First-principles data

| crystal | symmetry | system | theory | electronic band gap from the PBE functional revised for solids (PBEsol) [eV] |
|---|---|---|---|---|
| CaCu5 | P6/mmm | compare: elements | DFT-PBEsol | 0.00 |